DFT results

glassy Hf19.2Si8.9La6.2O65.6 was studied in r²SCAN+rVV10 (remark: a learned potential made the glass), where its electronic dielectric constant equals 3.74 and its static dielectric constant equals 16.0.
Within r²SCAN+rVV10, glassy Si13.1Sr9Ti8.3Al7.1O62.5 (remark: a learned potential made the glass) is found to have an electronic dielectric constant of 2.93 and a static dielectric constant of 9.83.
glassy Al21.6P8.9Si5O64.5 was studied in r²SCAN+rVV10 (remark: a learned potential made the glass), where its electronic dielectric constant equals 2.48 and its static dielectric constant equals 5.82.
glassy Al26.1Ba17.4O56.5 was studied in r²SCAN+rVV10 (remark: a learned potential made the glass), where its electronic dielectric constant equals 2.98 and its static dielectric constant equals 12.6.
glassy Si15.3Y14.2Al9.8O48.5N12.1 was studied in r²SCAN+rVV10 (remark: a learned potential made the glass), where its electronic dielectric constant equals 3.35 and its static dielectric constant equals 11.4.
glassy Al-doped SiO2 (8 cation % Al) was studied in r²SCAN+rVV10 (remark: a learned potential made the glass; the cells have voids), where its electronic dielectric constant equals 2.13 and its static dielectric constant equals 3.87.
glassy (Si0.84Ti0.16)O2 was studied in r²SCAN+rVV10 (remark: a learned potential made the glass), where its electronic dielectric constant equals 2.41 and its static dielectric constant equals 4.68.
glassy germanium-sulfur (22 at.% Ge and 78 at.% S) was studied in r²SCAN+rVV10 (remark: a learned potential made the glass), where its electronic dielectric constant equals 4.23 and its static dielectric constant equals 5.33.
Within r²SCAN+rVV10, amorphous Sn7Se93 (remark: a learned potential made the glass) is found to have an electronic dielectric constant of 7.63 and a static dielectric constant of 10.0.
Within r²SCAN+rVV10, glassy (Zn0.76Mg0.24)O (remark: a learned potential made the glass) is found to have an electronic dielectric constant of 3.90 and a static dielectric constant of 11.4.
Within r²SCAN+rVV10, glassy Si39.3Mg3O10.4N47.4 (remark: a learned potential made the glass) is found to have an electronic dielectric constant of 3.77 and a static dielectric constant of 8.31.
Within r²SCAN+rVV10, glassy (Si0.58Ge0.3Zr0.12)O2 (remark: a learned potential made the glass; the cells have voids) is found to have an electronic dielectric constant of 2.50 and a static dielectric constant of 5.33.
glassy Si22.1Al11B2.5O64.4 was studied in r²SCAN+rVV10 (remark: a learned potential made the glass), where its electronic dielectric constant equals 2.23 and its static dielectric constant equals 4.44.
glassy Hf22.9Zr8.6Zn2.7O65.8 was studied in r²SCAN+rVV10 (remark: a learned potential made the glass), where its electronic dielectric constant equals 4.42 and its static dielectric constant equals 21.8.
glassy Si26.5Al11.4O45.9N16.1 was studied in r²SCAN+rVV10 (remark: a learned potential made the glass), where its electronic dielectric constant equals 2.81 and its static dielectric constant equals 6.13.